Simulation summary

According to DFT-r2SCAN, MgTaFe4 [F-43m] has a magnetic polarization J of 1.04 T and a spin polarization of the density of states at the Fermi level of 49 %.

At the DFT-r2SCAN level, a (11-20) slab of In3CuCo [P3m1] (8.8 Å thick layer) shows a vacuum work function of 4.38 eV.

According to r²SCAN+rVV10, C14H13NO6 [P-1] has an energy above the convex hull of 211 meV/atom, an E_coh per atom of 5.09 eV per atom and a crystallographic density Dx of 1.61 g/cm³.

According to HSE06+SOC, InZnPS [R3m] has a Seebeck coefficient S of the undoped material at 900 K of -490 uV/K.

According to HISS, SnPtSeS2 [C2/m] (-1.5% isotropic strain within the (010) plane) has a computed Eg (direct) of 2.346 eV.

According to HSE12s, CuPt-ordered Ga0.5Al0.5As [R3m] (-0.75% isotropic strain within the (0001) plane) has a computed bandgap energy of 1.93 eV.

According to DFT-r2SCAN, SnAg2Ba [R-3m] has a ΔHf of -0.36 eV per atom.

At the rigid-ion Morse (force field) level, MgSnO3 [Cmcm] shows a wavenumber of the lowest-lying optical phonon at the Brillouin zone centre (negative if imaginary) of -39.09 1/cm.

Experimentally, ZnO (wurtzite, P63mc) has a Debye temperature of 400 K (300 K). At the DFT-r2SCAN level, ZnO [P6_3mc] shows a maximum phonon frequency of 563 1/cm, an arithmetic mean of the phonon frequencies of 319 1/cm, a Debye characteristic temperature from the first moment of the phonon spectrum of 611 K, a widest gap in the phonon density of states of 121 1/cm, an energy of zero-point lattice vibrations of 59.2 meV/atom and a specific isochoric heat capacity cv at T = 298 K of 0.489 J g⁻¹ K⁻¹.

According to PBE0, the v(Sc)-Al(Sc) associate in cubic Sc2O3 has a binding energy (positive = bound) for Al(Sc)^0 + v(Sc)^0 → (Al(Sc)–v(Sc))^0 of 0.44 eV and a binding energy (positive = bound) for Al(Sc)^0 + v(Sc)^3- → (Al(Sc)–v(Sc))^3- of -0.15 eV.

According to DFT-r2SCAN, InNa6F12 [R-3] has a magnetic polarization J of 0.13 T.

At the r²SCAN+rVV10 level, Ti3AlC2(0001) [P6_3/mmc]/AlSb(100) [F-43m] (remark: this method failed a lab check: work of separation) shows a separation work of 2.90 J/m^2.

At the DFT-r2SCAN level, SrMg2GaSi [I4mm] shows a Re(ε) at 633 nm of 0.71 and an imaginary part of the dielectric constant at a wavelength of 633 nm of 23.

At the DFT-r2SCAN level, Rh2BaGe2 [I4/mmm] shows a one-dimensional rms displacement of Ba atoms at 298 K of 0.097 Å, a one-dimensional rms displacement of Rh atoms at 298 K of 0.080 Å and a one-dimensional rms displacement of Ge atoms at 298 K of 0.085 Å.

At the DFT-HSE06 level, Y2SrS3 [Immm] (remark: doubtful: it includes the strain energy of another functional's geometry) shows an E − E(P-3m1, form 1) of 35.53 meV/atom.

At the r²SCAN+U shifted to the HSE06 gap level, Ni4O9P2 [P2_1/c] shows a refractive index in the long-wavelength limit of 1.81, a high-frequency dielectric constant ε∞ of 3.29, a refractive index n (λ = 589 nm) of 1.84, a double refraction at long wavelengths of 0.016, a double refraction for 589 nm light of 0.018 and a constringence of 43.

At the the RPA on formation and cohesion (on r²SCAN's orbitals) level, PBrCl4 [P4/nmm] shows an E_f (RPA) of -0.59 eV per atom and an E_coh (RPA) of 2.12 eV per atom.

According to r²SCAN with HSE06 band edges, the Nb3Ga–AlGaAs2(110) interface (remark: this method failed its lab check) has an n-type barrier height of 0.55 eV and a p-type barrier height of 1.19 eV.

According to DFT-r2SCAN, CaYO4B [Pnma] has an energy above the convex hull of 0.0 meV/atom, an E_coh per atom of 6.78 eV per atom and a crystallographic density Dx of 3.77 g/cm³.

According to HSE06+SOC, free carriers (electrons) in GaF2 [C2/c] has a (S²σ/τ)_max at room temperature of 3.1 ×10¹⁰ W/(m K² s), a (S²σ/τ)_max at T = 600 K of 8.6 ×10¹⁰ W/(m K² s) and a (S²σ/τ)_max at T = 900 K of 16 ×10¹⁰ W/(m K² s).

According to DFT-r2SCAN, SnAl2Ag9 [P4/mmm] has a ΔHf of 0.01 eV per atom.

At the rVV10 level, C4H12F4O2Se2Sn2 [P-1] (uniaxially strained by +2.4% along [100]) shows an electron effective mass of 1.15 m_0.

According to DFT (LDA), Nb2Ti [P6_3/mmc] has a volume of 16.9 Å3/atom.

At the DFT-r2SCAN level, Cs2SrPa2O7 [I4/mmm] shows an ab-plane hole mass of 3.7 m_0 and an effective mass of holes in the c direction of 1.1 m_0.

At the DFT-r2SCAN level, La2Y2Sn2O [I4/mmm] shows a magnitude of ms(La) with SOC of 0.20 μB and a total spin magnetic moment with spin-orbit coupling of 1.69 μB per formula unit.

According to DFT-HSE06, TaLi2N2F [Pmmn] has a computed smallest direct band-gap energy Eg,dir of 2.80 eV, a computed Eg (with SOC) of 2.73 eV and a computed spin-orbit-corrected direct band-gap energy of 2.80 eV.

At the DFT-r2SCAN level, Au4PdSr [P-6m2] shows a ΔHf of -0.53 eV per atom.

At the r²SCAN+U level, PuK2RbI6 [R3] shows a ΔHf of -1.62 eV per atom.

At the DFT-r2SCAN level, high-temperature Ba3YB3O9 shows a computed smallest direct band-gap energy Eg,dir of 5.44 eV.

At the r²SCAN+rVV10 level, AcP [Fm-3m] shows a magnetic moment of 0.00 μB/atom.

At the DFT-r2SCAN level, the Tb–CdTe(001) interface shows an interfacial energy γ of -1.71 J/m^2.

At the DFT-r2SCAN level, SrAlSi2 [P-3m1] shows a C11 of 129 GPa, a C12 of 43.0 GPa, a C13 of 30.1 GPa, a C33 of 85.4 GPa, a C44 of 41.5 GPa and a C14 of 14.2 GPa.